Calculated properties

Li2CeAcSe4 in P2/m | r2SCAN+rVV10 | m*_DOS (electrons): 1.4 m₀ | effective density of states in the conduction band at room temperature: 4e+19 cm^-3 | spacing of the two lowest conduction bands in the spin channel of the CBM: 0.03 eV | energy of the opposite-spin conduction band minimum above the CBM: 0.11 eV | m_dh*: 17 m₀ | N_v at room temperature: 1.7e+21 cm^-3
Pm-3m ScPd3(100) on I4/mmm Gd2BiO2(001) | r2SCAN+rVV10 | interface separation energy: 3.35 J m⁻² | shortest distance across the interface: 3.02 Å | work function of the film minus that of the substrate: 0.87 eV
Ba2TaN3 in C2/c, Ta 4f7/2 core level | hybrid DFT (HSE06) | binding energy relative to the valence band maximum: 21.61 eV
NiAs-type MgSe in P63/mmc, holes | HSE06 + SOC | thermopower at 600 K for a doping level of 1e+18 cm⁻³: 656 μV/K | thermopower at 600 K for a doping level of 1e+19 cm⁻³: 458 μV/K | thermopower at 600 K for a doping level of 1e+20 cm⁻³: 268 μV/K | thermopower at 600 K for a doping level of 1e+21 cm⁻³: 106 μV/K
RuIn3 in P4_2/mnm, (100) face, RuIn2 termination above RuIn2, from the bulk band edges | hybrid DFT (HSE06) | surface ionization energy: 4.27 eV
Cu2MnSnTeSe3 in Cm | r2SCAN+rVV10 | elastic stiffness C46: -0.4 GPa
Hg2Cd3Se4Te in Imm2, +2% biaxial strain in the (100) plane | DFT (r2SCAN) | longest Cd–X distance (X = first-shell neighbor): 2.826 Å | (100) out-of-plane strain: -1.897 %
Mg7Al22O40 in Cm | r2SCAN0 | high-frequency dielectric constant: 2.81 | frequency of the lowest Γ-point optical mode: 72 cm⁻¹ | highest zone-centre vibrational frequency including the LO shift: 953 cm⁻¹
Ni2CuIn in I4/mmm | DFT (r2SCAN) | theoretical energy gap: 0.00 eV
AcMg2Cu in Cmcm, (112) face | DFT (r2SCAN) | electron work function: 3.39 eV
CaMgS2 in Cmcm | DFT (LDA) | frequency of the lowest Γ-point optical mode (negative values denote imaginary frequencies): 89.79 cm⁻¹
orthorhombic LaYO3, Zr dopant on a La site (Zr_{La}), in the growth that favours it most | r2SCAN with HSE06 band edges | formation energy ΔE_f with the Fermi level at the center of the bandgap: 0.21 eV